DFT results

## LuSc2Pt3 (Cmmm)
Meep, on r²SCAN results
contrast of the reticle's dense line/space pattern: 92.7 %
mask ΔBF between two pitches: 8.4 nm

## SrOs2Si2 (I4/mmm)
Meep, on r²SCAN results
contrast of the reticle's dense line/space pattern: 95.9 %
mask ΔBF between two pitches: 6.3 nm